Within DFT (PBEsol), NdO32Zr15 (P1) is found to have a conventional cell volume (Z = 1) of 570.2 Å³ and a volume per atom of 11.88 Å³.
Within EAM (force field), Pd (Im-3m) is found to have a volume of the unit cell of 30.34 Å³ and a number of atoms in the cell of 2.
Mn3O6W (R-3) was studied in r2SCAN meta-GGA (remark: not the ground state), where its unit cell volume (hexagonal axes, Z = 6) equals 711.1 Å³.
AlCo2La2Si (P4mm) was studied in PET-OMat-S (machine-learned potential), where its unit-cell volume equals 125.2 Å³ and its number of formula units Z equals 1.
K2Se6U2Zr (C2/m) was studied in r2SCAN+rVV10, where its conventional cell volume (22 atoms) equals 674.3 Å³.
Within r2SCAN-L, LiO2Rb (P6_3/mmc) is found to have a volume of the conventional unit cell of 111.7 Å³ and a number of formula units Z of 2.
Ge2Ni (Fm-3m) was studied in r2SCAN meta-GGA, where its cell volume V equals 183.3 Å³ and its number of formula units Z equals 4.
HfO4Sn (Pnc2) was studied in SevenNet-0 (machine-learned potential), where its unit cell volume (Z = 2) equals 149.0 Å³ and its volume per atom equals 12.41 Å³.
C15 Cr2Zr (Fd-3m) was studied in PET-OMAD-S (machine-learned potential), where its cell volume (24 atoms) equals 350.2 Å³.
Within r2SCAN meta-GGA, CoO (R3m) is found to have a unit cell volume (hexagonal axes, 6 atoms) of 68.70 Å³.
Within r2SCAN+U, AlLiNi3O5 (Cm) is found to have a unit cell volume of 174.4 Å³, a number of atoms in the cell of 20 and a volume per atom of 8.720 Å³.
Ba2Zn6In (P-3m1) was studied in HSE06 hybrid DFT, where its unit-cell volume equals 214.8 Å³ and its number of formula units Z equals 1.
D022 Al3Ta was studied in PET-MAD-S 1.6 (machine-learned potential), where its unit cell volume (8 atoms) equals 124.9 Å³.
CdCl4Li2 (Cmmm) was studied in r2SCAN+rVV10, where its unit cell volume equals 282.7 Å³ and its number of formula units Z equals 2.
Ca2Pb2S3Te (I4/mmm) was studied in MS0, where its cell volume V equals 439.2 Å³ and its number of formula units Z equals 2.
Within PET-OMAD-S (machine-learned potential), O3-NaO2Sc is found to have a unit cell volume (hexagonal axes, 12 atoms) of 139.3 Å³.
Within r2SCAN+rVV10, AgGa4P3Se2 (C2) is found to have a cell volume of 434.0 Å³ and a number of formula units Z of 2.
Bi3LiSe6Tl2 (C2/m) was studied in DFT (PBE), where its cell volume (24 atoms) equals 692.7 Å³.
Within PET-OMat-S (machine-learned potential), AlO4P (P2_1) is found to have a cell volume V of 194.5 Å³, a number of formula units Z of 2 and a volume per atom of 16.21 Å³.
Rb2ReI2Cl4 (C2/m) was studied in r2SCAN+rVV10, where its unit cell volume (18 atoms) equals 572.4 Å³.
SrRhNiGa2 (I-4m2) was studied in TM, where its volume of the conventional unit cell equals 182.4 Å³ and its number of formula units Z equals 2.
Within r2SCAN meta-GGA, Al3Co3Ti2 (R-3m) is found to have a unit cell volume (hexagonal axes, 48 atoms) of 630.4 Å³ and a volume per atom of 13.13 Å³.
CoNiPdPt3Si6 (Pm) was studied in DFT (PBEsol), where its unit cell volume equals 158.7 Å³ and its number of atoms in the cell equals 12.
Within r2SCAN meta-GGA, Mo2Na2O7 (P-1) is found to have a cell volume of 371.1 Å³ and a number of atoms in the cell of 22.
HILu (R-3m) was studied in BEEF-vdW, where its volume of the unit cell (hexagonal axes, 18 atoms) equals 419.5 Å³ and its volume per atom equals 23.30 Å³.
P2RuSc6 (P-62m) was studied in MACE-MPA-0 (machine-learned potential), where its unit cell volume equals 172.8 Å³ and its number of formula units Z equals 1.
Within r2SCAN+U+rVV10, NiRuF6 (R-3) is found to have a unit cell volume (hexagonal axes) of 280.3 Å³ and a number of formula units Z of 3.
Within PBE+D3(BJ), shcherbinaite (O5V2) is found to have a cell volume of 181.0 Å³ and a number of atoms in the cell of 14.
Within r2SCAN meta-GGA, Sc4IrAg2Zn (R-3m) is found to have a volume of the unit cell (hexagonal axes) of 447.9 Å³, a number of atoms in the cell of 24 and a volume per atom of 18.66 Å³.
Within DFT (PBE), Hg2SeTe (P-4m2) is found to have a volume of the unit cell of 135.4 Å³, a number of formula units Z of 1 and a volume per atom of 33.85 Å³.
Within DFT (PBEsol), Cu4Ru3 (R3m) is found to have a conventional cell volume (hexagonal axes) of 262.1 Å³, a number of formula units Z of 3 and a volume per atom of 12.48 Å³.
Within PET-OMat-S (machine-learned potential), C5GePbSi4Sn (Cm) is found to have a unit-cell volume of 337.4 Å³ and a number of formula units Z of 2.